Calculated properties

compound; space group; method; interband contribution to ε2 at 3 eV; interband contribution to ε2 at 5 eV
Ti4PdCu; No. 65; r2SCAN; 11; 8.0